r2SCAN+rVV10 run on TlTa2S4 (R-3m) finished: cell volume (hexagonal axes, Z = 3) = 436.8 Å³